DFT results

| Compound | Symmetry | Case | experiment | Functional | Remark | Result |
|---|---|---|---|---|---|---|
| BaCuF4 | I4/mcm | - | - | r2SCAN+U | - | magnetization M 0.00 μ_B/atom |
| ZrTe5 (zirconium pentatelluride) | Cm | - | - | r²SCAN | - | refractive index for light polarized at θ = 1° from z and φ = 180° from x 2.783; refractive index for light polarized along the b axis 5.279; refractive index for light polarized at θ = 89° from z and φ = 0° from x 5.394 |
| ZnCu2Ni5 | I4/mmm | - | - | r²SCAN | - | DOS(EF) 0.69 per eV per atom |
| C7H9CuMo3N5O10 | P21/m | - | - | r2SCAN+rVV10 | - | Vzz(Cu) -13.3 ×10²¹ V/m²; EFG asymmetry parameter η at the Cu site 0.06; absolute value of eQV_zz/h at the copper nucleus 70.8 MHz; max. NQR freq. (Cu) 35.4 MHz |
| InSc3O6 | P-3m1 | - | - | GGA-PBEsol | - | elastic constant C13 101.2 GPa; elastic constant C33 246.5 GPa; elastic constant C44 70.59 GPa; Poisson's ratio from the Hill-averaged bulk and shear moduli 0.332; vL (polycrystal) 7.427 km/s; S-wave velocity of the polycrystalline material 3.727 km/s |
| Ga4RhRu2Sc | R-3m | - | - | r²SCAN | - | Vzz(Sc) -0.26 ×10²¹ V/m²; EFG asymmetry parameter η at the Sc site 0.00; absolute value of eQV_zz/h at the scandium nucleus 1.39 MHz; max. NQR freq. (Sc) 0.298 MHz; Vzz(Rh) 0.27 ×10²¹ V/m²; EFG asymmetry parameter η at the Rh site 0.00 |
| HfTi2Pt9 | P4/mmm | - | - | r²SCAN | - | average atomic basin volume of hafnium from Bader analysis 11.3 Å³; average atomic basin volume of titanium from Bader analysis 8.9 Å³; average atomic basin volume of platinum from Bader analysis 17.3 Å³ |
| BaSe2O5 (barium diselenite) | P2_1/c | electrons | - | r2SCAN + spin-orbit coupling | - | Seebeck coefficient S at T = 900 K and doping concentration 1e+18 cm⁻³ -774 μV/K; Seebeck coefficient S at T = 900 K and doping concentration 1e+19 cm⁻³ -575 μV/K; Seebeck coefficient S at T = 900 K and doping concentration 1e+20 cm⁻³ -377 μV/K; Seebeck coefficient S at T = 900 K and doping concentration 1e+21 cm⁻³ -178 μV/K |
| orthorhombic ruthenium sesquisilicide | - | aluminum-on-silicon substitution, site 8d at 0.18 0.06 0.59, in the growth that favours it most | - | r2SCAN with HSE06 band edges | - | E_f(q = 0, EF = E_VBM) 0.83 eV; E_f(q = -1, EF = E_VBM) 0.83 eV |
| Sc3Y5Se8 | R-3m | - | - | r²SCAN | - | real dielectric function ε1(633 nm) -4.7; imaginary part of the dielectric constant at a wavelength of 633 nm 2.4 |
| Sc3AsTe3 | P2_1/m | - | - | r2SCAN + spin-orbit coupling | The undoped crystal's own electrons and holes change the coefficient by 10 μV/K or more up to 10²⁰ per cm³ at 300 K, up to 10²¹ at 600 K and up to 10²¹ at 900 K, and the second set's often at heavier doping and lower temperature too. Those values, of which some even have their sign reversed, hang on the overlap, and on giving electrons and holes the same relaxation time. r2SCAN can close a real gap | undoped thermopower at room temperature with ∇T along the direction of best electrical conduction -9 μV/K; undoped thermopower at 600 K with ∇T along the direction of best electrical conduction -11 μV/K; undoped thermopower at 900 K with ∇T along the direction of best electrical conduction -11 μV/K; intrinsic thermopower along the second most conductive direction at room temperature -5 μV/K; intrinsic thermopower along the second most conductive direction at 600 K -18 μV/K; intrinsic thermopower along the second most conductive direction at 900 K -25 μV/K |
| SrTm2S4 | Pnma | (100) surface, ending in Sr over S, from the bulk band edges | - | HSE | 4f levels left out | conduction band minimum below the vacuum level 2.46 eV |
| Pt2NiAl | Cmmm | - | - | r²SCAN | - | ΔEf -0.67 eV per atom |
| TiSeSN3Cl2 | P-1 | - | - | r2SCAN+rVV10 | - | volume 19.5 Å³ per atom |
| Zn3La3Ge2SbO14 | P321 | holes | - | HSE06 + spin-orbit coupling | The holes are so heavy that they may hop rather than move in bands, which the calculation assumes | maximum PF/τ at room temperature 13 ×10¹⁰ W/(m K² s); maximum PF/τ at 600 K 15 ×10¹⁰ W/(m K² s); maximum PF/τ at 900 K 16 ×10¹⁰ W/(m K² s) |
| In3Ti2Hf4 | C2/m | - | - | r²SCAN | - | DOS(EF) 0.75 per eV per atom |
| Ge7Si | P-4m2 | -2.4% biaxial strain in the (001) plane, other dimensions held | - | r²SCAN | - | average nearest-neighbor distance ⟨dNN⟩ 2.398 Å; smallest first-neighbour distance of silicon 2.377 Å; maximum first-shell bond length around silicon 2.377 Å |
| CoMnTe | F-43m | +3% uniaxial strain along [111], other dimensions held | - | TPSS | - | theoretical band gap Eg 0.00 eV |
| rocksalt hafnium nitride (110) | Fm-3m | top layer HfN, then HfN | - | r²SCAN | - | mean in-plane tensile surface stress 2.9 N/m |
| Al3Sc5Y | P6_3/mcm | - | - | r²SCAN | - | volume 22.2 Å³ per atom |
| VLiCs2Cl6 | P-3m1 | - | - | HSE | - | theoretical band gap Eg 3.14 eV |
| beta-Mg3As2 | P-3m1 | - | Mg3As2 (D5_3, Ia-3): density 3.165 g/cm³ | r2SCAN+rVV10 | - | mass density 3.52 g/cm³; ΔE vs. competing phases 20 meV atom⁻¹; E_coh per atom 3.07 eV per atom |
| Np2FeK3O9 | P-3m1 | - | - | r²SCAN | - | average electron effective mass 13.00 m_0 |
| Ni_Co at the 7-fold CoSi2(001)/Si(001) interface | - | 1.69×10¹⁴ per cm² | - | HSE | an idealized interface; the same calculation in r2SCAN failed its lab check | barrier height for electrons (ΦB,n) 0.66 eV; φB,p 0.49 eV |
| TiZr2HfN4 | Pmmm | - | - | SevenNet-0 (machine-learned potential) | - | K0 269 GPa |
| GaInSTe | P-3m1 | - | - | PET-MAD-S 1.6+D3(BJ) (machine-learned potential) | - | minimum optical phonon frequency ω_min at the Γ point (imaginary modes negative) 21.12 cm-1 |
| AlZnON | Pmc2_1 | - | - | r²SCAN | - | volume 11.1 Å³ per atom |
| ZnIr4Sc5 | P4/mmm | - | - | r²SCAN | - | per-atom electron population of the occupied Sc(3d) states 1.9; occupied Sc 3d band centre relative to EF -2.74 eV; per-atom electron population of the occupied Ir(5d) states 8.1; occupied Ir 5d band centre relative to EF -3.10 eV; per-atom electron population of the occupied Zn(3d) states 9.9; occupied Zn 3d band centre relative to EF -7.41 eV |
| Ni6AgSb | P-6m2 | on the lattice of Ni6InSb | - | GGA-PBEsol | - | magnetization M 0.12 μ_B/atom |
| cubic indium phosphide | F-43m | complex formed by a selenium-on-phosphorus substitution and an indium-site vacancy | - | HSE | Se_P–v_In can rearrange into a lower defect; v_In(0) can rearrange into a lower defect; the host may rearrange around v_In(0); v_In can rearrange into a lower defect | binding energy Eb for neutral defects (positive if bound) 1.69 eV |
| VFe2Se4 | Cm | - | - | r²SCAN | - | volume 19.2 Å³ per atom |
| Ca2Ru12P7 | P-6 | - | - | r²SCAN | - | K0 221 GPa |